{"formula": "AgMg2InSe4", "sg": "Pmn2_1, orthorhombic", "xc": "r2SCAN+rVV10", "bulk modulus [GPa]": 52}
{"formula": "YRuIr2B", "sg": "P4/mmm", "xc": "r2SCAN", "remark": "metallic, and in good metals electrons carry most of the heat", "bulk over shear modulus": 1.70, "longitudinal sound speed [km/s]": 5.56, "transverse sound speed [km/s]": 3.19, "mean sound speed [km/s]": 3.54, "Debye temperature [K]": 431, "minimum lattice thermal conductivity [W/(m K)]": 1.1}
{"formula": "SrIr2Ge2", "sg": "I4/mmm, tetragonal", "xc": "r2SCAN", "bulk modulus [GPa]": 105}
{"formula": "C2H6N8O5", "sg": "P-1, triclinic", "xc": "r2SCAN+rVV10", "distance to the next valence band [eV]": 0.01}